{"formula": "Sn3TeSe6", "sg": "P21/m", "case": "119Sn Mössbauer spectrum", "xc": "r²SCAN+rVV10", "average Mössbauer isomer shift (IS) referenced to CaSnO3 or SnO2 [mm/s]": 2.78}